Computed values

Q: What does r2SCAN+SOC give for intermetallic NbW₅Mo₂ [I4/mmm, #139]?
A: The cell volume (16 atoms) is 257.0 Å³.

Q: What does vdW-DF-cx give for LuAlSi (lutetium aluminum silicide) [I4₁md, #109]?
A: The cell volume is 228.0 Å³ and the number of formula units Z is 4.

Task: estimate the SevenNet-l3i5 (machine-learned potential) result for BaAl₂ZrO₆ (barium aluminum zirconium oxide) [R32, #155].
Answer: cell volume (hexagonal axes, Z = 3) 334.3 Å³ and volume per atom 11.14 Å³

Q: What does PBE+D3 give for GaInSeTe [R3m, #160]?
A: The cell volume (hexagonal axes) is 367.8 Å³ and the number of formula units Z is 3.

Task: estimate the r2SCAN result for intermetallic BaGa₄Zn₃ [P4/mmm, #123].
Answer: cell volume (Z = 1) 161.6 Å³

Task: estimate the SevenNet-l3i5 (machine-learned potential) result for intermetallic Y₆Zn₃AlGa₂ [Immm, #71].
Answer: cell volume 554.8 Å³ and number of formula units Z 2

Q: What does HSE06 give for intermetallic InPd₂Ga [Cmcm, #63]?
A: The cell volume is 258.1 Å³ and the number of formula units Z is 4.

Task: estimate the PBEsol result for Mg₃PSb [Pmm2, #25].
Answer: cell volume (5 atoms) 125.2 Å³

Task: estimate the rVV10 result for Nb3Se2 [I4/mmm].
Answer: cell volume (10 atoms) 202.3 Å³

Task: estimate the PBE result for CaCeS₂ (calcium cerium sulfide) [R3̄m, #166].
Answer: cell volume (hexagonal axes) 282.1 Å³ and number of formula units Z 3

Q: What does r2SCAN+D3(BJ) give for As [P-3m1]?
A: The cell volume is 50.11 Å³, the number of atoms in the cell is 2 and the volume per atom is 25.05 Å³.

Task: estimate the PBE result for K₂FeGaAs₂ (potassium iron gallium arsenide) [Cmce, #64].
Answer: cell volume 1458 Å³ and number of atoms in the cell 48